Computed values

PtPd2 in P-3m1, +2% biaxial strain in the (0001) plane by HSE12s → calculated band gap 0.00 eV
IrO2 in P42/mnm, +1% uniaxial strain along [110] by DFT-r2SCAN → calculated band gap 0.00 eV; vs experimental value: unstrained IrO2 (rutile, P42/mnm): band gap = 0 eV (metallic, no gap)
V0.5Ta1.5O5 in C2/c, randomly substituted solid solution by DFT-HSE06 → calculated band gap 3.39 eV
La16Bi15GaO48 in R3 by B3LYP → calculated band gap 4.06 eV